Q: What does r²SCAN+rVV10 give for half-Heusler lanthanum platinum bismuthide [F-43m, No. 216]?
A: The elastic tensor component C11 is 156 GPa, the elastic tensor component C12 is 55.6 GPa and the elastic tensor component C44 is 29.8 GPa.

Task: estimate the HSE06 result for Ag3CsF12Na4 [Im-3, No. 204].
Answer: calculated single-spin-channel band gap 3.98 eV

Task: estimate the r²SCAN + SOC result for p-type carriers in Au2BaO4 [I41/a, No. 88] (remark: The holes are so heavy that they may hop rather than move in bands, which the calculation assumes).
Answer: Seebeck coefficient at 600 K and a carrier concentration of 1e+18 cm⁻³ 827 μV/K, Seebeck coefficient at 600 K and a carrier concentration of 1e+19 cm⁻³ 628 μV/K, Seebeck coefficient at 600 K and a carrier concentration of 1e+20 cm⁻³ 431 μV/K and Seebeck coefficient at 600 K and a carrier concentration of 1e+21 cm⁻³ 239 μV/K

Task: estimate the PBE0 result for the Sc–vacancy complex (Sc_Hf–V_O) in monoclinic hafnium(IV) oxide (remark: at or just beyond a band edge in HSE06).
Answer: (-3/-2) charge transition level above the VBM 6.21 eV and (-3/-2) charge transition level below the CBM 0.24 eV